Ni9YZn2 (space group R-3m, rhombohedral) / r²SCAN / distance to the convex hull 85 meV per atom / cohesion energy 4.22 eV atom⁻¹ / N(E_F) 0.72 per eV per atom / unenhanced Sommerfeld coefficient γ 20.3 mJ/(mol K²) / mass per unit volume 8.26 g/cc